First-principles data

At the PET-OMAD-S (machine-learned potential) level, Zr2IrPtSi2 (zirconium iridium platinum silicide) in Pmn21 shows a cell volume V (12 atoms) of 190.7 Å³.
According to AM05, cubic spinel zinc gallate has a volume of the conventional unit cell of 583.0 Å³ and a number of formula units Z of 8.
At the r2SCAN level, Cu2ZnMn2Se4 (copper zinc manganese selenide) in Fmm2 shows a cell volume V (36 atoms) of 764.6 Å³.
At the r2SCAN level, intermetallic Ag2ZrAl in Fm-3m shows a cell volume (Z = 4) of 287.4 Å³ and a volume per atom of 17.96 Å³.